DFT results

Formula, Symmetry, Case, Theory, V(host + one H atom) − V(host) [Å³], Difference in total cell magnetic moment (with minus without one interstitial H atom) [μB]
CaGa2N2, R-3m, interstitial H, r2SCAN meta-GGA, 8.4, 0.96
ZnAl2SnP4, I-4, interstitial H, r2SCAN+rVV10, 10.6, 0.00